Simulation summary

With r²SCAN, at 300 K with vibrations, we obtain for ε-CoSi a V(300 K) from r2SCAN with phonon contributions of 10.64 A^3/atom.

With r²SCAN, at 300 K with vibrations, we obtain for Pt1 Sn1 Zr1 [F-43m, No. 216] a V(300 K) from r2SCAN with phonon contributions of 21.77 A^3/atom.

Calculations on Ca3 La1 Pd4 [Im-3m, No. 229] with r²SCAN, at 300 K with vibrations yield a V(300 K) from r2SCAN with phonon contributions of 22.69 A^3/atom.

With r²SCAN, at 300 K with vibrations, we obtain for Li2 Tm2 Zn15 [R-3m, No. 166] a V(300 K) from r2SCAN with phonon contributions of 15.60 A^3/atom.